formula  space group  case  method  result
CaCu2Al2  I4/mmm  -  r²SCAN  zz component of the Ca electric-field-gradient tensor in its principal axis system 1.48 ×10²¹ V/m²; EFG asymmetry parameter η at the Ca site 0.00; absolute value of eQV_zz/h at the calcium nucleus 1.46 MHz; highest NQR transition frequency for Ca 0.313 MHz; zz component of the Cu electric-field-gradient tensor in its principal axis system -0.71 ×10²¹ V/m²; EFG asymmetry parameter η at the Cu site 0.00
Hf1 Se4 Ti1  P2/m  n-type conduction  HSE06+SOC  (PF/τ)_max (300 K) 22 ×10¹⁰ W/(m K² s); (PF/τ)_max (600 K) 62 ×10¹⁰ W/(m K² s); (PF/τ)_max (900 K) 94 ×10¹⁰ W/(m K² s)
Al1 Cs1 S2  C2/c  -  HSE  calculated smallest direct gap 4.567 eV
C4H5N3O5  P-1  at 3 GPa  HISS  conduction-band effective mass 3.65 mₑ
Ag1 N1 Ni3  Pm-3m  -  r²SCAN  bulk modulus B_0 207 GPa
Mn1 Pb1 Sc1  P4/nmm  -  r²SCAN  v_t (polycrystal) 2.377 km/s; Θ_D (elastic) 280.7 K
Be1 Cu1 Se2  I-42d  ε_[110] = -1%, uniaxial  GGA-PBEsol  calculated bandgap energy 0.00 eV
C2 N1 S3 Sc6  C2/m  -  r²SCAN  bulk modulus B_0 138 GPa